DFT results

trigonal MoSeS in P-3m1, vacancy on the S sublattice | DD-RSH-CAM | (0/-) level relative to the valence band maximum 0.84 eV | (0/-) level's depth below the conduction band minimum 0.44 eV
amorphous SnO2, Nb on Sn's site, mean over sites | DFT (r2SCAN) (remark: the same calculation in HSE06 failed its lab check; a learned potential made the glass; only 1 of 6 sites gave a value) | (+/0) level relative to the valence band maximum 1.97 eV | (0/-) level relative to the valence band maximum 1.94 eV | (+/-) level relative to the valence band maximum 1.95 eV
monoclinic Bi2O2(SO4) in C2/c, Bi interstitial | r2SCAN with HSE06 band edges | (3+/+) level relative to the valence band maximum 1.98 eV | (3+/+) level's depth below the conduction band minimum 2.05 eV | (+/-) level relative to the valence band maximum 3.18 eV
CaB4S7 in Pmn21, B on S's site, site 4b at 0.24 0.84 0.51 | r2SCAN with HSE06 band edges (remark: further charges may be stable) | (+/-) level relative to the valence band maximum 1.14 eV | (+/-) level's depth below the conduction band minimum 2.63 eV | (-/2-) level relative to the valence band maximum 3.01 eV | (-/2-) level's depth below the conduction band minimum 0.76 eV | (2-/3-) level relative to the valence band maximum 3.73 eV | (2-/3-) level's depth below the conduction band minimum 0.04 eV
tetragonal mercury beryllium telluride HgBeTe2 in I-42d, Te-on-Hg antisite | DD-RSH-CAM | (2+/+) level relative to the valence band maximum 0.15 eV | (2+/+) level's depth below the conduction band minimum 1.98 eV | (+/0) level relative to the valence band maximum 0.46 eV | (+/0) level's depth below the conduction band minimum 1.66 eV | (0/-) level relative to the valence band maximum 1.47 eV | (0/-) level's depth below the conduction band minimum 0.65 eV
monoclinic PdGeO4 in C2/m, vacancy on the Ge sublattice | r2SCAN+rVV10 with HSE06 band edges | (2+/+) level relative to the valence band maximum 0.21 eV | (2+/+) level's depth below the conduction band minimum 2.90 eV | (+/0) level relative to the valence band maximum 0.82 eV | (+/0) level's depth below the conduction band minimum 2.29 eV | (0/-) level relative to the valence band maximum 1.86 eV | (0/-) level's depth below the conduction band minimum 1.25 eV
Ba2ZrS4 in I4/mmm, V on Zr's site | r2SCAN+rVV10 with HSE06 band edges (remark: The perfect crystal gains by a distortion that a defect or a carrier set off in another calculation, so it is probably unstable at 0 K, and these numbers are for the undistorted form) | (+/0) level relative to the valence band maximum 0.62 eV | (+/0) level's depth below the conduction band minimum 0.74 eV | (0/-) level relative to the valence band maximum 1.03 eV | (0/-) level's depth below the conduction band minimum 0.32 eV
alpha-La2S3, substitutional F impurity at the S site, site 4c at 0.01 0.25 0.39 | hybrid DFT (HSE06) | (+/0) level relative to the valence band maximum 1.71 eV | (+/0) level's depth below the conduction band minimum 0.02 eV
amorphous SrTiO3, In on Sr's site, mean over sites | hybrid DFT (HSE06) (remark: this method failed its lab check; a learned potential made the glass) | (+/0) level relative to the valence band maximum 3.82 eV | (+/0) level's depth below the conduction band minimum 0.98 eV | (0/-) level relative to the valence band maximum 2.99 eV | (0/-) level's depth below the conduction band minimum 1.82 eV | (+/-) level relative to the valence band maximum 3.41 eV | (+/-) level's depth below the conduction band minimum 1.40 eV
monoclinic C7H6Cl2N4 in P21/c, vacancy on the Cl sublattice, site 4e at 0.21 0.54 0.84 | r2SCAN+rVV10 with HSE06 band edges | (+/0) level relative to the valence band maximum 0.85 eV | (+/0) level's depth below the conduction band minimum 2.79 eV | (0/-) level relative to the valence band maximum 3.62 eV | (0/-) level's depth below the conduction band minimum 0.03 eV
cubic yttrium copper antimonide Y3Cu3Sb4 in I-43d, substitutional C impurity at the Sb site | r2SCAN with HSE06 band edges | (0/-) level relative to the valence band maximum 0.18 eV | (0/-) level's depth below the conduction band minimum 0.45 eV
β-HfMo2O8 in C2/c, Hf interstitial | DD-RSH-CAM | (0/2-) level relative to the valence band maximum 4.42 eV | (0/2-) level's depth below the conduction band minimum 1.13 eV
monoclinic lanthanum zinc palladium oxide La2ZnPdO6 in P21/c, substitutional N impurity at the O site, site 4e at 0.26 0.71 0.04 | DD-RSH-CAM | (+/0) level relative to the valence band maximum 1.55 eV | (+/0) level's depth below the conduction band minimum 2.11 eV | (0/-) level relative to the valence band maximum 2.48 eV | (0/-) level's depth below the conduction band minimum 1.18 eV
a-O66.67Hf33.33, substitutional Tl impurity at the Hf site, mean over sites | hybrid DFT (HSE06) (remark: this method failed its lab check; a learned potential made the glass; the carrier often lies away from the defect) | (0/-) level relative to the valence band maximum 1.10 eV | (0/-) level's depth below the conduction band minimum 4.51 eV
amorphous Ga2O3, Al on Ga's site, mean over sites | DFT (r2SCAN) (remark: the same calculation in HSE06 failed its lab check; a learned potential made the glass) | (+/0) level relative to the valence band maximum -0.05 eV
AgMg2InS4 in I-42m, Ag on Mg's site | r2SCAN with HSE06 band edges | (0/-) level relative to the valence band maximum 1.15 eV | (0/-) level's depth below the conduction band minimum 1.67 eV
3R-MoTe2 in R3m, Ta on Mo's site | r2SCAN+rVV10 with HSE06 band edges | (0/-) level relative to the valence band maximum 0.08 eV | (0/-) level's depth below the conduction band minimum 1.17 eV
2H-WSe2 in P63/mmc, O on Se's site next to Ta on W's site | hybrid DFT (HSE06) | (0/-) level relative to the valence band maximum 0.15 eV | (0/-) level's depth below the conduction band minimum 1.30 eV
rhombohedral lithium tantalum fluoride LiTaF6 in R-3, Li interstitial | r2SCAN with HSE06 band edges (remark: further charges may be stable) | (+/0) level relative to the valence band maximum 7.55 eV | (+/0) level's depth below the conduction band minimum 1.07 eV
hafnon (HfSiO4), vacancy-H pair (V(O)–H(i)) | PBE0 | (-/2-) level relative to the valence band maximum 6.43 eV | (2-/3-) level relative to the valence band maximum 6.92 eV
ε-Ag2V4O11 in C2/m, V vacancy, site 4i at 0.15 0 0.15 | r2SCAN with HSE06 band edges (remark: further charges may be stable) | (+/-) level relative to the valence band maximum 0.24 eV | (+/-) level's depth below the conduction band minimum 1.65 eV
cubic antiperovskite Ca3BiN, H in an interstitial position | r2SCAN with HSE06 band edges (remark: further charges may be stable) | (+/-) level relative to the valence band maximum 1.00 eV | (+/-) level's depth below the conduction band minimum 0.05 eV
monoclinic KHfS2F in P21/m, F-on-S antisite, site 2e at 0.66 0.25 0.37 | r2SCAN with HSE06 band edges (remark: further charges may be stable) | (+/0) level relative to the valence band maximum 2.67 eV | (+/0) level's depth below the conduction band minimum 0.08 eV
zinc-blende SiGe in F-43m, vacancy on the Ge sublattice, an ordered alloy | DFT (r2SCAN) (remark: v_Ge(0) can rearrange into a lower defect; v_Ge(-1) can rearrange into a lower defect) | (0/-) level relative to the valence band maximum 0.34 eV
α-TiNI in Pmmn, interstitial H | r2SCAN+rVV10 with HSE06 band edges | (+/0) level relative to the valence band maximum 0.54 eV | (+/0) level's depth below the conduction band minimum 0.01 eV
orthorhombic zinc gallium oxide ZnGa2O4 in Imma, vacancy on the Zn sublattice | hybrid DFT (HSE06) (remark: further charges may be stable) | (0/2-) level relative to the valence band maximum 0.99 eV | (0/2-) level's depth below the conduction band minimum 2.37 eV
Mg2C in Fm-3m, interstitial Mg | hybrid DFT (HSE06) (remark: further charges may be stable) | (2+/+) level relative to the valence band maximum 1.33 eV | (2+/+) level's depth below the conduction band minimum 0.07 eV | (+/0) level relative to the valence band maximum 1.38 eV | (+/0) level's depth below the conduction band minimum 0.02 eV
amorphous Ta2O5, Yb on Ta's site, mean over sites | hybrid DFT (HSE06) (remark: this method failed its lab check; a learned potential made the glass; often metastable) | (2-/3-) level relative to the valence band maximum 5.13 eV | (2-/3-) level's depth below the conduction band minimum -0.24 eV
CaY2S4 in Pnma, S vacancy, site 4c at 0.03 0.25 0.88 | hybrid DFT (HSE06) (remark: further charges may be stable) | (2+/+) level relative to the valence band maximum 1.93 eV | (2+/+) level's depth below the conduction band minimum 0.54 eV
rhombohedral cesium thulium sulfide CsTmS2 in R-3m, substitutional P impurity at the S site | r2SCAN+rVV10 with HSE06 band edges (remark: 4f levels left out) | (0/-) level relative to the valence band maximum 1.33 eV | (0/-) level's depth below the conduction band minimum 1.67 eV
Ba2Sn3O8 in C2/m, Sb on Sn's site, site 2a at 0 0 0 | DD-RSH-CAM (remark: further charges may be stable) | (+/0) level relative to the valence band maximum 5.47 eV | (+/0) level's depth below the conduction band minimum 0.05 eV
monoclinic PdSeO4 in C2/c, substitutional Nd impurity at the Pd site | DD-RSH-CAM (remark: 4f levels left out) | (+/-) level relative to the valence band maximum 3.59 eV | (+/-) level's depth below the conduction band minimum 1.99 eV